{"compound": "Li₃TlTiS₄", "space_group": "P4̄3m", "system": "H interstitial defect (Hᵢ), in the growth limit that most favours this defect", "method": "r2SCAN+rVV10 with HSE06 band edges", "formation energy with Fermi level at valence band top (charge +1) [eV]": -0.29, "formation energy with Fermi level at valence band top (charge 0) [eV]": 2.15, "formation energy with Fermi level at valence band top (charge -1) [eV]": 4.37}
{"compound": "DyBi₂O₄I", "space_group": "P4/mmm", "system": "Sn incorporated on the Bi sublattice (SnBi), in the growth limit that most favours this defect", "method": "r2SCAN with HSE06 band edges", "formation energy with Fermi level at valence band top (charge +1) [eV]": 0.74, "formation energy with Fermi level at valence band top (charge 0) [eV]": 1.60, "formation energy with Fermi level at valence band top (charge -1) [eV]": 2.85}
{"compound": "Hf₂N₂S", "space_group": "Immm", "system": "N vacancy (VN), in the growth limit that most favours this defect", "method": "r2SCAN with HSE06 band edges", "formation energy with Fermi level at valence band top (charge +3) [eV]": -2.88, "formation energy with Fermi level at valence band top (charge +2) [eV]": -1.98, "formation energy with Fermi level at valence band top (charge +1) [eV]": -0.74, "formation energy with Fermi level at valence band top (charge 0) [eV]": 2.00, "formation energy with Fermi level at valence band top (charge -1) [eV]": 4.91, "formation energy with Fermi level at valence band top (charge -2) [eV]": 7.97}
{"compound": "Ba2LaBiO6", "space_group": "C2/m", "system": "Sm on La's site, in the growth that favours it most", "method": "r2SCAN with HSE06 band edges", "remark": "further charges may be stable", "formation energy with Fermi level at valence band top (charge 0) [eV]": 0.10}
{"compound": "Ca4TiN4", "space_group": "P-1", "system": "Sm on Ca's site, site 2i at 0.27 0.52 0.93, in the growth that favours it most", "method": "r2SCAN with HSE06 band edges", "formation energy with Fermi level at valence band top (charge +1) [eV]": -1.73, "formation energy with Fermi level at valence band top (charge 0) [eV]": 0.60, "formation energy with Fermi level at valence band top (charge -1) [eV]": 3.88}
{"compound": "cubic pyrochlore yttrium pyrogermanate", "system": "Al incorporated on the Ge sublattice (AlGe), in the growth limit that most favours this defect", "method": "r2SCAN with HSE06 band edges", "remark": "further charges may be stable", "formation energy with Fermi level at valence band top (charge +1) [eV]": 1.16, "formation energy with Fermi level at valence band top (charge 0) [eV]": 1.69, "formation energy with Fermi level at valence band top (charge -1) [eV]": 2.66}
{"compound": "SbAs₃Se₆", "space_group": "P2₁/m", "system": "Se self-interstitial (Seᵢ), in the growth limit that most favours this defect", "method": "r2SCAN+rVV10 with HSE06 band edges", "formation energy with Fermi level at valence band top (charge +2) [eV]": 0.51, "formation energy with Fermi level at valence band top (charge +1) [eV]": 1.15, "formation energy with Fermi level at valence band top (charge 0) [eV]": 1.55, "formation energy with Fermi level at valence band top (charge -1) [eV]": 2.52, "formation energy with Fermi level at valence band top (charge -2) [eV]": 3.00}
{"compound": "Ag2InAlO4", "space_group": "P-3m1", "system": "Ag vacancy, in equilibrium with the phases into which the crystal would decompose", "method": "r2SCAN with HSE06 band edges", "remark": "further charges may be stable", "formation energy with Fermi level at valence band top (charge 0) [eV]": 2.17, "formation energy with Fermi level at valence band top (charge -1) [eV]": 2.44}
{"compound": "CsSnSe₃", "space_group": "P1̄", "system": "As incorporated on the Se sublattice (AsSe), Wyckoff 2i, x = 0.19, y = 0.62, z = 0.61, growth conditions giving the defect its lowest formation energy", "method": "r2SCAN+rVV10 with HSE06 band edges", "formation energy with Fermi level at valence band top (charge +1) [eV]": 0.17, "formation energy with Fermi level at valence band top (charge 0) [eV]": 1.06, "formation energy with Fermi level at valence band top (charge -1) [eV]": 2.43}
{"compound": "K₂LiInAs₂", "space_group": "Cmce", "system": "vanadium incorporated on the Li sublattice, in the growth limit that most favours this defect", "method": "r2SCAN+rVV10 with HSE06 band edges", "formation energy with Fermi level at valence band top (charge +3) [eV]": 0.29, "formation energy with Fermi level at valence band top (charge +2) [eV]": -0.20, "formation energy with Fermi level at valence band top (charge +1) [eV]": 0.26, "formation energy with Fermi level at valence band top (charge 0) [eV]": 1.54, "formation energy with Fermi level at valence band top (charge -1) [eV]": 3.22}
{"compound": "Y₃IrO₆", "space_group": "R3̄", "system": "Mg incorporated on the Y sublattice (MgY), in the growth limit that most favours this defect", "method": "r2SCAN with HSE06 band edges", "remark": "further charges may be stable", "formation energy with Fermi level at valence band top (charge 0) [eV]": 0.45, "formation energy with Fermi level at valence band top (charge -1) [eV]": 1.42}
{"compound": "BaSi₇P₁₀", "space_group": "P1", "system": "C incorporated on the P sublattice (CP), Wyckoff position 1a at (0.35, 0.43, 0.25), chemical potentials most favourable to the defect", "method": "r2SCAN with HSE06 band edges", "formation energy with Fermi level at valence band top (charge 0) [eV]": 1.82, "formation energy with Fermi level at valence band top (charge -1) [eV]": 2.20}
{"compound": "NbSe₂Cl₂", "space_group": "P1̄", "system": "Br incorporated on the Cl sublattice (BrCl), Wyckoff 2i, x = 0.16, y = 0.99, z = 0.78, growth conditions giving the defect its lowest formation energy", "method": "r2SCAN+rVV10 with HSE06 band edges", "remark": "further charges may be stable", "formation energy with Fermi level at valence band top (charge 0) [eV]": 0.43}
{"compound": "MgHgTe₂", "space_group": "I4̄2d", "system": "F incorporated on the Te sublattice (FTe), in the growth limit that most favours this defect", "method": "r2SCAN+rVV10 with HSE06 band edges", "formation energy with Fermi level at valence band top (charge +1) [eV]": 0.48, "formation energy with Fermi level at valence band top (charge -1) [eV]": 2.67, "formation energy with Fermi level at valence band top (charge -2) [eV]": 4.51, "formation energy with Fermi level at valence band top (charge -3) [eV]": 5.86}
{"compound": "KTbS₂", "space_group": "R3̄m", "system": "H interstitial defect (Hᵢ), in the growth limit that most favours this defect", "method": "r2SCAN+rVV10 with HSE06 band edges", "formation energy with Fermi level at valence band top (charge +1) [eV]": 0.08, "formation energy with Fermi level at valence band top (charge -1) [eV]": 4.14}
{"compound": "CsYCdSe3", "space_group": "Cmcm", "system": "Co on Y's site, in the growth that favours it most", "method": "r2SCAN+rVV10 with HSE06 band edges", "formation energy with Fermi level at valence band top (charge +3) [eV]": 2.01, "formation energy with Fermi level at valence band top (charge +2) [eV]": 1.32, "formation energy with Fermi level at valence band top (charge +1) [eV]": 1.59, "formation energy with Fermi level at valence band top (charge 0) [eV]": 1.63, "formation energy with Fermi level at valence band top (charge -1) [eV]": 2.64, "formation energy with Fermi level at valence band top (charge -2) [eV]": 5.14}
{"compound": "Na₅Nd₄Si₄O₁₆F", "space_group": "I4̄", "system": "Zr incorporated on the Nd sublattice (ZrNd), in the growth limit that most favours this defect", "method": "r2SCAN with HSE06 band edges", "remark": "further charges may be stable", "formation energy with Fermi level at valence band top (charge +1) [eV]": -3.51, "formation energy with Fermi level at valence band top (charge 0) [eV]": 1.79, "formation energy with Fermi level at valence band top (charge -1) [eV]": 8.79}
{"compound": "Ga₂SiS", "space_group": "I4̄2d", "system": "Si vacancy (VSi), in the growth limit that most favours this defect", "method": "r2SCAN with HSE06 band edges", "remark": "further charges may be stable", "formation energy with Fermi level at valence band top (charge +4) [eV]": 1.39, "formation energy with Fermi level at valence band top (charge +3) [eV]": 1.45, "formation energy with Fermi level at valence band top (charge +2) [eV]": 1.12, "formation energy with Fermi level at valence band top (charge +1) [eV]": 1.64, "formation energy with Fermi level at valence band top (charge 0) [eV]": 1.78, "formation energy with Fermi level at valence band top (charge -1) [eV]": 3.02}
{"compound": "RbAuSe", "space_group": "Cmcm", "system": "Br incorporated on the Se sublattice (BrSe), in the growth limit that most favours this defect", "method": "r2SCAN+rVV10 with HSE06 band edges", "formation energy with Fermi level at valence band top (charge +1) [eV]": 1.27, "formation energy with Fermi level at valence band top (charge -1) [eV]": 3.66}
{"compound": "ZnInAsTe", "space_group": "R3m", "system": "Zn vacancy (VZn), in the growth limit that most favours this defect", "method": "r2SCAN+rVV10 with HSE06 band edges", "formation energy with Fermi level at valence band top (charge +2) [eV]": 2.36, "formation energy with Fermi level at valence band top (charge 0) [eV]": 2.31, "formation energy with Fermi level at valence band top (charge -1) [eV]": 2.34, "formation energy with Fermi level at valence band top (charge -2) [eV]": 2.48}
{"compound": "Sr₇GeN₆", "space_group": "Pbcn", "system": "Li incorporated on the Sr sublattice (LiSr), 8d site (0.04, 0.24, 0.52), in equilibrium with the host's decomposition products", "method": "r2SCAN with HSE06 band edges", "remark": "further charges may be stable", "formation energy with Fermi level at valence band top (charge +2) [eV]": 1.96, "formation energy with Fermi level at valence band top (charge +1) [eV]": 2.45, "formation energy with Fermi level at valence band top (charge 0) [eV]": 1.96, "formation energy with Fermi level at valence band top (charge -1) [eV]": 2.44}
{"compound": "C₁₆H₁₆O₅S", "space_group": "P1̄", "system": "H vacancy (VH), 2i, frac. coords. 0.14 0.72 0.47, atomic μ fixed by the host's decomposition phases", "method": "r2SCAN+rVV10 with HSE06 band edges", "remark": "From another starting structure this defect rearranged the whole cell, so a lower form exists, its energies are upper limits, and its levels may be wrong", "formation energy with Fermi level at valence band top (charge +1) [eV]": -0.12, "formation energy with Fermi level at valence band top (charge 0) [eV]": 1.48, "formation energy with Fermi level at valence band top (charge -1) [eV]": 4.17}
{"compound": "antiperovskite Ca3BiN", "space_group": "Pm-3m", "system": "O on Bi's site, in the growth that favours it most", "method": "r2SCAN with HSE06 band edges", "formation energy with Fermi level at valence band top (charge +1) [eV]": 2.01, "formation energy with Fermi level at valence band top (charge 0) [eV]": 2.58, "formation energy with Fermi level at valence band top (charge -1) [eV]": 3.71}
{"compound": "NaLi₃SiO₄", "space_group": "I4₁/a", "system": "Mg incorporated on the Li sublattice (MgLi), Wyckoff site 16f, x = 0.03, y = 0.09, z = 0.56, optimal growth conditions for forming this defect", "method": "r2SCAN with HSE06 band edges", "remark": "further charges may be stable", "formation energy with Fermi level at valence band top (charge +1) [eV]": -3.73}
{"compound": "ZrP₂S₆", "space_group": "P4₂/m", "system": "As incorporated on the S sublattice (AsS), Wyckoff 4j, (x, y, z) = (0.18, 0.84, 0), defect E_f minimized over growth conditions", "method": "r2SCAN with HSE06 band edges", "formation energy with Fermi level at valence band top (charge +3) [eV]": 0.13, "formation energy with Fermi level at valence band top (charge +2) [eV]": 0.04, "formation energy with Fermi level at valence band top (charge +1) [eV]": 0.20, "formation energy with Fermi level at valence band top (charge 0) [eV]": 1.44, "formation energy with Fermi level at valence band top (charge -1) [eV]": 2.83}
{"compound": "CsMgH₃", "space_group": "R3̄m", "system": "Cu interstitial defect (Cuᵢ), μ_i fixed by the host's decomposition phases", "method": "r2SCAN with HSE06 band edges", "formation energy with Fermi level at valence band top (charge +3) [eV]": -1.60, "formation energy with Fermi level at valence band top (charge +2) [eV]": -1.05, "formation energy with Fermi level at valence band top (charge +1) [eV]": -0.77, "formation energy with Fermi level at valence band top (charge 0) [eV]": 2.69, "formation energy with Fermi level at valence band top (charge -1) [eV]": 6.47}
{"compound": "KTaP2O6(P2O7)", "space_group": "P212121", "system": "Cl on O's site, site 4a at 0.1 0.4 0.92, in the growth that favours it most", "method": "r2SCAN with HSE06 band edges", "remark": "further charges may be stable", "formation energy with Fermi level at valence band top (charge +1) [eV]": -3.08, "formation energy with Fermi level at valence band top (charge 0) [eV]": 0.82, "formation energy with Fermi level at valence band top (charge -1) [eV]": 6.41}
{"compound": "Rb₂(C₆HO₄Cl₂)₂(C₆H₂O₄Cl₂)·6H₂O", "space_group": "P1̄", "system": "Cl vacancy (VCl), 2i, frac. coords. 0.12 0.62 0.15, atomic μ fixed by the host's decomposition phases", "method": "r2SCAN+rVV10 with HSE06 band edges", "remark": "further charges may be stable", "formation energy with Fermi level at valence band top (charge +1) [eV]": -0.45}
{"compound": "V2O5", "space_group": "Pnma", "system": "S on O's site, site 4c at 0.29 0.25 0.88, in equilibrium with the phases into which the crystal would decompose", "method": "r2SCAN+rVV10 with HSE06 band edges", "remark": "further charges may be stable", "formation energy with Fermi level at valence band top (charge +4) [eV]": -4.27, "formation energy with Fermi level at valence band top (charge +1) [eV]": 2.97, "formation energy with Fermi level at valence band top (charge 0) [eV]": 4.73}
{"compound": "AgGaSiS₄", "space_group": "I4̄", "system": "Si vacancy (VSi), in the growth limit that most favours this defect", "method": "r2SCAN with HSE06 band edges", "remark": "further charges may be stable", "formation energy with Fermi level at valence band top (charge -4) [eV]": 12.33}
{"compound": "Ba₂CaPd₃O₆", "space_group": "Fmmm", "system": "La incorporated on the Ca sublattice (LaCa), in the growth limit that most favours this defect", "method": "r2SCAN with HSE06 band edges", "remark": "further charges may be stable", "formation energy with Fermi level at valence band top (charge +1) [eV]": -0.43, "formation energy with Fermi level at valence band top (charge 0) [eV]": 1.53}
{"compound": "LaInS₃", "space_group": "Pnma", "system": "In vacancy (VIn), in the growth limit that most favours this defect", "method": "r2SCAN with HSE06 band edges", "remark": "further charges may be stable", "formation energy with Fermi level at valence band top (charge +1) [eV]": 0.40, "formation energy with Fermi level at valence band top (charge 0) [eV]": 1.56, "formation energy with Fermi level at valence band top (charge -1) [eV]": 2.11, "formation energy with Fermi level at valence band top (charge -3) [eV]": 4.57}